formula	space group	case	method	calculated band gap of a free layer [eV]
La2SbI2	R-3m	orbitals: I La Sb	r2SCAN+rVV10	0.00